| formula | space group | method | remark | result |
|---|---|---|---|---|
| platinum(IV) sulfide | R-3m | r2SCAN+rVV10 shifted to the HSE06 gap | - | refractive index at 589 nm (across c) 3.98; refractive index at 589 nm (along c) 3.07 |
| BaAuSb$_3$ | P2$_1$/m | r2SCAN+rVV10 | - | states at the Fermi level 0.36 per eV per atom |
| a-Si$_{24}$Se$_{76}$ (at.%) | - | r2SCAN+rVV10 | a learned potential made the glass; this method failed its lab check; its conductivities tend to be low | Allen-Feldman thermal conductivity at 300 K 0.139 W/(m K); thermal diffusivity at 300 K 0.117 mm²/s |
| potassium lead chloride | P2$_1$/c | optB88-vdW | it relaxed far from the starting structure | energy of formation -1.63 eV per atom |